Task: estimate the TM result for CsLaTe<sub>2</sub> in R3m, #160.
Answer: unit-cell volume (hexagonal axes, 12 atoms) 510.1 Å³

Task: estimate the PBE+U result for CdZn<sub>3</sub>O<sub>4</sub> in P3m1, #156.
Answer: unit-cell volume 103.4 Å³ and number of formula units Z 1

Q: What does PBEsol give for Fe<sub>2</sub>TiO<sub>4</sub> in Imma, #74?
A: The unit-cell volume is 289.0 Å³ and the number of atoms in the cell is 28.

Q: What does CHGNet 0.3.0+D3(BJ) (machine-learned potential) give for HfSi<sub>3</sub>O<sub>8</sub> in C2, #5?
A: The unit-cell volume is 396.0 Å³ and the number of formula units Z is 2.

Task: estimate the r2SCAN result for rock-salt KBr.
Answer: unit-cell volume 289.4 Å³ and number of formula units Z 4

Task: estimate the MACE-MPA-0 (machine-learned potential) result for PtZn<sub>2</sub>Cu<sub>4</sub> in I4/mmm, #139.
Answer: unit-cell volume (Z = 2) 202.5 Å³

Task: estimate the r2SCAN result for RhPt<sub>6</sub>Cu in C2/m, #12.
Answer: unit-cell volume (Z = 2) 235.5 Å³

Q: What does r2SCAN give for Sc<sub>4</sub>Se<sub>3</sub>S in P-3m1, #164?
A: The unit-cell volume is 157.0 Å³, the number of formula units Z is 1 and the volume per atom is 19.63 Å³.